First-principles data

Ir3AlCu2 in P4mm | DFT (r2SCAN) | conventional cell volume 79.53 Å³ | number of atoms in the cell 6
NbSiO<sub>4</sub> in I4<sub>1</sub>/amd, #141 | DFT (r2SCAN) | cell volume 256.3 Å³ | number of formula units Z 4